## Cr1 Mo2 N3 [R-3, No. 148]
PBEsol results
unit-cell volume (hexagonal axes): 331.4 Å³
number of atoms in the cell: 36

## Ag [Im-3m]
optB86b-vdW results
unit-cell volume (2 atoms): 34.47 Å³
volume per atom: 17.24 Å³